First-principles data

crystal, space group, case, method, remark, result
MgCdO2, R-3m, -, r²SCAN, -, "phonon thermal conductivity κph in the direction where it is highest, from the Boltzmann equation with r2SCAN at 300 K 9.04 W/m-K; relative increase in r²SCAN κ_lat at T = 300 K on removing phonon-isotope scattering 2.71 %"
cubic La3Sc5O12, "Ia-3d, no. 230", -, r²SCAN, -, "phonon thermal conductivity κph in the direction where it is highest, from the Boltzmann equation with r2SCAN at 300 K 3.78 W/m-K"
rhombohedral Na6Ni3Si34, "R-3m, no. 166", temperature: 300, r²SCAN, "without scattering by electrons; metallic, and in good metals electrons carry most of the heat; the lattice part leaves out scattering by electrons, so may be too high", "phonon thermal conductivity κph in the direction where it is highest, from the Boltzmann equation with r2SCAN at 300 K 4.55 W/m-K; isotropic average of the lattice thermal conductivity tensor at 300 K without isotopic disorder (phonon Boltzmann equation, r2SCAN meta-GGA) 4.04 W/m-K; lattice thermal conductivity along the a axis at 300 K from the Boltzmann transport equation with r2SCAN 3.71 W/m-K; component of the lattice thermal conductivity tensor along b at 300 K (DFT-r2SCAN, BTE) 3.71 W/m-K; κL along c at 300 K (r2SCAN-BTE) 4.55 W/m-K"
Ga4GeSb2Se, I-42m, -, r²SCAN, -, "phonon thermal conductivity κph in the direction where it is highest, from the Boltzmann equation with r2SCAN at 300 K 9.15 W/m-K; relative increase in r²SCAN κ_lat at T = 300 K on removing phonon-isotope scattering 1.68 %"
Ra2ZrS4, I4/mmm, -, r2SCAN+rVV10, -, "phonon thermal conductivity κph in the direction where it is highest, from the Boltzmann equation with r2SCAN at 300 K 2.32 W/m-K"
BeSiF6, R-3, temperature: 300, r²SCAN, -, "phonon thermal conductivity κph in the direction where it is highest, from the Boltzmann equation with r2SCAN at 300 K 5.81 W/m-K; isotropic average of the lattice thermal conductivity tensor at 300 K without isotopic disorder (phonon Boltzmann equation, r2SCAN meta-GGA) 4.87 W/m-K; 4ph scattering rate Γ_4ph normalised by the total rate for heat-carrying modes at 300 K (BTE with r2SCAN force constants) 12.3 %; cutoff MFP giving half of the total lattice thermal conductivity at 300 K by the BTE with the r2SCAN meta-GGA 4.8 nm; lattice thermal conductivity along the a axis at 300 K from the Boltzmann transport equation with r2SCAN 4.39 W/m-K; component of the lattice thermal conductivity tensor along b at 300 K (DFT-r2SCAN, BTE) 4.39 W/m-K"